Calculated properties

cubic Ti4CN3 (space group #221); PBEsol with the coupling to phonons; Sommerfeld constant γ 10.20 mJ/(mol K²)